formula, symmetry, method, remark, result
ZnSe2, P-421m, r2SCAN+rVV10, -, total spin moment per formula unit 0.00 μB
CuCo2CrO4, C2/m, r2SCAN, another spin order may be lower, magnetic moment 4.51 μB/formula unit
Sr2TiMnSe6, Fm-3m, LDA, another spin order may be lower, net magnetic moment 3.15 μB per formula unit
Ti2CrO6, #12, r2SCAN+U+rVV10, the magnetic order is undecided, total spin moment 2.00 μB per formula unit
Pd2Zr3NaN, #227, PBEsol, -, net magnetic moment 0.00 μB per formula unit
Ag7Cr, #139, r2SCAN, not the ground state, total magnetization per formula unit 0.00 μ_B
V2PtCoSi4, #6, LDA, -, total spin moment per formula unit 0.00 μB
VCrN2, #25, r2SCAN+rVV10, the magnetic order is undecided, net magnetic moment 0.00 μB/formula unit
Bi4PoTe4Se, #6, rev-vdW-DF2, -, magnetic moment per formula unit 0.00 μB
FeCo2Ga, Fm-3m, r2SCAN+SOC, -, total magnetic moment 5.15 μB/formula unit
Li2Co3NbO8, P63mc, r2SCAN, -, total spin moment per formula unit 0.00 μB
Mo6Nb5Hf, #164, r2SCAN, -, magnetic moment 0.00 μB per formula unit
NbTiO4, #119, revPBE, -, total magnetic moment 0.63 μB/formula unit
TaCsB2O6, #38, r2SCAN, -, magnetic moment per formula unit 0.00 μB
Co2Pd2SiGe, P-6m2, r2SCAN, not the ground state, total spin moment per formula unit 2.99 μB
MgSc3N, #8, r2SCAN, -, total magnetization per formula unit 0.00 μ_B
Ti3SrO6, #155, revPBE, another spin order may be lower, net magnetic moment 1.95 μB per formula unit
B5O3N3, #189, r2SCAN, -, magnetic moment 0.00 μB per formula unit
CaB2S4, #161, r2SCAN, -, total magnetization per formula unit 0.00 μ_B
CuZn3MnZr, #160, AM05, another spin order may be lower, total magnetic moment 1.97 μB/formula unit
BeLi4Cl6, #9, r2SCAN+rVV10, -, total magnetic moment 0.00 μB per formula unit
Mg7B, #166, r2SCAN, -, magnetic moment per formula unit 0.00 μB
Mo3Zr2Si4, #62, r2SCAN, -, magnetic moment 0.00 μB/formula unit
In2Zn5Te8, #119, r2SCAN, -, total magnetic moment 0.00 μB per formula unit
AgF2, #136, r2SCAN, -, net moment per formula unit 0.00 μB
Fe2GeO4, Fd-3m, WC, other calculations of this phase find no net moment, total spin moment per formula unit 8.00 μB
PdFe5B2, Immm, HSE06, doubtful: it relaxed to a cell whose proportions differ from the given one's by over 8%; another spin order may be lower, total magnetization per formula unit 14.28 μ_B
Cs3NaW2S8, P-3m1, HSE06+D3, -, net magnetic moment 0.00 μB per formula unit
alpha-La2S3, -, r2SCAN+rVV10, -, magnetic moment 0.00 μB per formula unit
Zn2Os9B8, #160, PBE, -, magnetic moment 0.00 μB/formula unit
Cu3RuMnAs, #6, r2SCAN, the magnetic order is undecided, net moment 4.11 μB/formula unit
antiperovskite InCo3N, -, PBEsol+SOC, -, magnetic moment per formula unit 2.63 μB